At the r²SCAN+SOC level, the (112̄0) surface of hexagonal BaAgSi (space group P6₃/mmc) (4.4 Å film) shows a near-Fermi-level density of states (DOS, window half-width ≈ 0.2 eV) of 1.020 states/eV per atom.